DFT results

When ZrN(100) grown on polar orthorhombic ZrO2(100) is calculated with r2SCAN+rVV10 (remark: this method failed a lab check: work of separation), the work of separation is 2.04 J m-2.
We ran r²SCAN on PbSnIn4Zn2Sr2 [P4mm, no. 99] (2/2 superlattice) and found that its ρ_calc is 6.692 g/cm^3 and its mean NN distance is 2.887 Å.
When intermetallic KRb3Sr4Bi4 [I4mm, no. 107] is calculated with AM05, the calculated minimum direct band gap is 0.675 eV.
We ran r²SCAN on the gadolinium chromium carbide Gd2Cr2C3 [C2/m, no. 12] and found that its elastic tensor component C44 is 49.2 GPa, its elastic tensor component C55 is 82.1 GPa, its elastic tensor component C66 is 89.6 GPa, its elastic tensor component C15 is -29.9 GPa, its elastic tensor component C25 is 11.3 GPa and its elastic tensor component C35 is 24.3 GPa.
When the LaP(100)/AgInTe2(001) heterointerface is calculated with r2SCAN+rVV10 with HSE06 band edges, the valence band offset of LaP with respect to AgInTe2 is 0.03 eV and the conduction band offset of LaP with respect to AgInTe2 is -0.69 eV.
We ran r²SCAN on Cr substituting for Mn in WMn2 [Fd-3m] (1 in 16) and found that its D(E) averaged from about 0.4 eV below to about 0.4 eV above EF is 1.203 states/eV per atom.
When the lithium osmium bismuth oxide LiOsBi2O6 [R3, no. 146] is calculated with GGA-PBEsol, the formation enthalpy is -1.31 eV/atom.
When the lanthanum iron carbide La2Fe2C3 [C2/m, no. 12] is calculated with r²SCAN, the d(log moment)/d(log volume) is 3.07 and the incompressibility K is 100 GPa.
When CdCuSeI [Pna21, no. 33] is calculated with DD-r2SCANH with spin-orbit coupling, the DD-r2SCANH minimum direct gap minus fundamental gap is 0.00 eV.
When the yttrium hafnium cobalt arsenide YHfCoAs2 [P63mc, no. 186] is calculated with r²SCAN, the shear modulus is 74 GPa and the Young's modulus is 184 GPa.
We ran r2SCAN+rVV10 shifted to the HSE06 gap on C6H21Cl3N2 [P21, no. 4] and found that its photon energy at which the direct absorption coefficient reaches 1 μm⁻¹ is 7.12 eV, its calculated absorption onset relative to the band gap is 0.12 eV, its photon energy at which the direct absorption coefficient reaches 10 μm⁻¹ is 7.48 eV, its coefficient of direct absorption for 589 nm light is 0.00 per μm and its theoretical maximum power conversion efficiency of a 0.5 μm thick solar cell from direct absorption is 0.0 %.
We ran GGA-PBEsol on the lanthanum nickel indium carbide La2NiInC [P4/mmm, no. 123] and found that its min. optical phonon freq. at Γ (imag. as negative) is 18.53 cm^-1.
We ran r²SCAN on RbScSe2O6 [P63mc, no. 186] and found that its me* (∥ ab) is 1.4 mₑ and its effective mass of electrons along the crystallographic c axis is 22 mₑ.
We ran r2SCAN+rVV10 with HSE06 band edges on P63mc BeO(0001)B on Cmc21 Si2N2O(110), fit 3 and found that its valence band offset of BeO with respect to Si2N2O is -2.79 eV and its conduction band offset of BeO with respect to Si2N2O is 0.157 eV.
When Zn2Mg2Se3Te [Cm, no. 8] is calculated with PBEsol+D3, the energy of mixing ΔE_mix (reference states: Zn4Se3Te and Mg4Se3Te, both in space group Cm) is 35.79 meV atom⁻¹.
We ran r2SCAN+rVV10 with HSE06 band edges on Cmcm TlI(111) on R-3m NaHoS2(0001) (remark: 4f levels left out) and found that its valence band offset of TlI with respect to NaHoS2 is 0.39 eV.